r²SCAN predicts that RhAuZn2 (space group P4/mmm) has a λ$_e$-ph of 0.16, a proportion of the total e-ph coupling strength λ carried by the three lowest-lying branches of 45 %, a T$_c$ of 0.00 K, a T$_c$ (anisotropic) of 0.00 K, an electronic heat capacity coefficient renormalised by electron-phonon coupling of 1.9 mJ/(K² mol of formula units) and a N(E$_F$) for both spins of 0.17 per eV per atom.

r²SCAN predicts that BaLaRh4 (space group F-43m) has a λ$_e$-ph of 0.50, a proportion of the total e-ph coupling strength λ carried by the three lowest-lying branches of 16 %, a T$_c$ of 0.93 K, a T$_c$ (anisotropic) of 0.83 K, a Tc (McMillan) of 1.0 K and a Tc (Allen-Dynes) of 1.1 K.

r²SCAN predicts that Ga$_3$CuY$_2$ (space group P3m1, no. 156) has a λ$_e$-ph of 0.18, a proportion of the total e-ph coupling strength λ carried by the three lowest-lying branches of 25 %, a T$_c$ of 0.00 K, a T$_c$ (anisotropic) of 0.00 K, an electronic heat capacity coefficient renormalised by electron-phonon coupling of 3.1 mJ/(K² mol of formula units) and a N(E$_F$) for both spins of 0.19 per eV per atom.

r²SCAN predicts that Al$_{16}$Pd$_7$Zr$_6$ (space group Fm$\bar{3}$m, no. 225) has a λ$_e$-ph of 0.33, a proportion of the total e-ph coupling strength λ carried by the three lowest-lying branches of 37 %, a T$_c$ of 0.00 K, a T$_c$ (anisotropic) of 0.00 K, an electronic heat capacity coefficient renormalised by electron-phonon coupling of 21 mJ/(K² mol of formula units) and a N(E$_F$) for both spins of 0.23 per eV per atom.